DFT results

ruthenium boride Ru₇B₃ in P6₃mc, no. 186, dilute limit of P doping; r2SCAN meta-GGA; solution enthalpy ΔH_sol of phosphorus: -0.60 eV; heat of solution of phosphorus at its solubility limit: 0.79 eV; P impurity relaxation volume Ω_rel: 6.7 Å3